Calculated properties

Cd1 Li2 Rb2 Se4 Zn1 [C222, No. 21]
functional: PET-OMAD-S (machine-learned potential)
E_f: -1.05 eV per atom

Mo1 N2 Ti1 [R-3m, No. 166]
functional: HSE06
remark: doubtful: it includes the strain energy of another functional's geometry
E_f: -1.00 eV per atom